| compound | symmetry | case | method | remark | result |
|---|---|---|---|---|---|
| hexagonal Al6NiZn2 | P-62m | - | DFT-HSE06 | - | lowest optical-branch frequency at the BZ center (negative for an imaginary mode) 85.58 cm⁻¹ |
| orthorhombic NiSi(001)/orthorhombic Bi2GeO5(110) interface | - | - | r2SCAN+rVV10 with HSE06 band edges | this method failed a lab check: a barrier's change between two metals on one substrate | φBn 0.655 eV; φBp 2.88 eV |
| Mg4Zr3 | I4/mmm | - | DFT-r2SCAN | - | product of resistivity and electron mean free path along the least favourable axis 61.5 ×10⁻¹⁶ Ω m²; transport spin polarization -1 % |
| orthorhombic Li2O4Pu | Pnma | - | DFT-r2SCAN | - | effective density of states at the valence band edge at 300 K 2.2e+20 cm⁻³; valence-band separation Ev1 − Ev2 within the VBM spin channel 0.00 eV; separation of the valence-band edges of the two spin channels 1.10 eV |
| LiCaSi2 | Pnma | (102) surface, ending in Ca over Ca and Li | DFT-r2SCAN | - | direction-averaged surface stress (tensile positive) 0.1 N/m |
| MgAl2Se4 | I-42m | - | r2SCAN+rVV10 | - | elastic modulus c11 65.7 GPa; elastic modulus c12 49.4 GPa; elastic modulus c13 28.0 GPa; elastic modulus c33 55.7 GPa; elastic modulus c44 24.0 GPa; elastic modulus c66 46.0 GPa |
| rhombohedral AlCa2Rh3 | R-3m | - | DFT-r2SCAN | - | real dielectric function ε1(633 nm) -5.9; imaginary relative permittivity (2nk) at 633 nm 21 |
| tetragonal InK2Te4Tl | I-42m | - | r2SCAN+rVV10 | - | calculated lowest direct bandgap 0.90 eV; calculated energy gap including spin-orbit interaction 0.55 eV |
| trigonal CdNa2Te2 | P3m1 | - | DFT-r2SCAN | - | average electron effective mass 0.13 m_e |
| tetragonal CrO6SnSr2 | P4/mmm | - | r2SCAN+U shifted to the HSE06 gap | - | calculated absorption edge offset above Eg 0.17 eV; direct absorption edge (α = 10 μm⁻¹) 3.50 eV; α_direct at λ = 589 nm 0.00 per μm; theoretical maximum power conversion efficiency of a 0.5 μm thick solar cell from direct absorption 8.2 % |
| orthorhombic BrCuSe3 | Pmna | - | DFT-r2SCAN | - | average Bader charge of Cu 0.50 e; average Bader charge of Se 0.02 e; average Bader charge of Br -0.58 e |
| orthorhombic CuGaNi | Amm2 | - | DFT-HSE06 | doubtful: the k-mesh, or the interpolation on it, may be too coarse | DOS near EF (about ±0.2 eV) 0.304 states/eV per atom |
| monoclinic N4Ti3V2 | C2/m | (001)-oriented surface, 12.4 Å slab | BEEF-vdW | - | DOS near EF (about ±0.2 eV) 0.655 states/eV per atom |
| CaYAgS3 | P21/m | - | DFT-r2SCAN | - | V/N 22.3 Å^3/atom |
| CaY3Ir8 | R3m | - | DFT-r2SCAN | - | interband ε2 at 0.5 eV 68; interband ε2 at 0.75 eV 72; interband ε2 at 1 eV 57; interband ε2 at 1.25 eV 56; interband ε2 at 1.5 eV 49; interband ε2 at 2 eV 34 |
| orthorhombic Co2GaHf2 | Immm | - | r2SCAN with spin–orbit coupling | - | magnetization due to electron spin 0.24 T |
| tetragonal MoNi3 | I4/mmm | constrained to the MoPt3 lattice | EAM (force field) | - | lowest optical-branch frequency at the BZ center (negative for an imaginary mode) 93.31 cm⁻¹ |
| orthorhombic Au2SbSn2 | Cmc21 | (010)-oriented surface, 6.3 Å slab | PET-OMAD-S (machine-learned potential) | - | γ_surf 0.55 J m⁻² |
| trigonal Mn2Fe(CN)6 (manganese(II) ferrocyanide) | P-31m | temperature: 300 K | DFT-r2SCAN | - | frequency below which phonons contribute 50% of κL 56 cm⁻¹; frequency below which phonons contribute 90% of κL 146 cm⁻¹ |
| TiMoAuAl | Pmmm | neutral He interstitial, 32-atom cell, from the pure elements | PET-OMat-S (machine-learned potential) | - | energy of formation 12.22 eV |
| monoclinic BrPr3S8Si2 | C2/c | - | r2SCAN shifted to the HSE06 gap | 4f levels left out | direct absorption edge (α = 1 μm⁻¹) 3.91 eV; calculated absorption edge offset above Eg 0.23 eV; direct absorption edge (α = 10 μm⁻¹) 4.22 eV; α_direct at λ = 589 nm 0.00 per μm; theoretical maximum power conversion efficiency of a 0.5 μm thick solar cell from direct absorption 0.1 % |
| InTaO4(010) with an Ag(111) overlayer | - | - | r2SCAN+rVV10 | - | vertical distance across the interface 2.16 Å |
| tetragonal spinel lithium zinc niobate | P4322 | - | DFT-r2SCAN | - | energy above the convex hull 0.0 meV atom⁻¹; cohesive energy of the solid 5.44 eV/atom; D_calc 4.94 g cm⁻³ |
| tetragonal ordered W0.75Mo0.25 | P4/mmm | (001)-oriented surface, outermost layer a half layer of WMo, subsurface 2 W | DFT-r2SCAN | - | γ_surf 4.12 J m⁻² |